Calculated properties

* RbSn(CO3)F (P3m1), wavelength: 1064: at 1064 nm, PBE carried to HSE06's gap by Miller's rule largest phase-matched effective d at 1064 nm 5.78 pm/V, phase-matched d²/n³ at 1064 nm 5.747 pm²/V², powder's d at 1064 nm 4.60 pm/V, largest d for like polarisations at 1064 nm 6.44 pm/V